First-principles data

perovskite HfSrS3 [Pnma, orthorhombic] / r2SCAN+rVV10 / cell volume V (Z = 4): 460.2 Å³ / volume per atom: 23.01 Å³
In3Al2GaP6 [C2/m] / HSE06 hybrid DFT / cell volume V: 440.5 Å³ / number of atoms in the cell: 24